DFT results

r2SCAN predicts that the 99Ru Mössbauer spectrum of MnRuIr4 intermetallic [Pmmm] has a Ru Mössbauer shift δ (w.r.t. Ru metal) of -0.15 mm/s, a quadrupolar coupling constant at the Ru nucleus of 0.16 mm/s, a principal EFG component Vzz at the Ru site of 2.09 ×10²¹ V/m² and a quadrupole asymmetry parameter for ruthenium of 0.58.
r2SCAN predicts that platinum indium boride (Pt4InB) [C2/c] has a boron 2p occupation number per atom of 2.5 and a band center ε_2p − EF of occupied B states of -5.71 eV.
r2SCAN predicts that Ba5In4 intermetallic [C2/m] has a small-sphere absorption in water over the 400–700 nm range of 22 μm²/μm³ and a small-sphere absorption in water over the 700–1350 nm range of 6.4 μm²/μm³.
HSE06 with spin–orbit coupling gives hexagonal ZnIn2S4 [P-3m1] a S_undoped(600 K) of -676 uV/K and a S_undoped(900 K) of -438 uV/K.